DFT results

| compound | space group | case | functional | result |
|---|---|---|---|---|
| orthorhombic ZnPd3Sr2Si4 | No. 21 | Ga_Si (site 3 of 3), 1 in 12 | PBEsol | density of states within about 0.4 eV of the Fermi level 0.411 states/eV per atom |
| tetragonal InAg2BSe4 | No. 82 | - | r²SCAN-L | theoretical smallest direct gap 0.932 eV |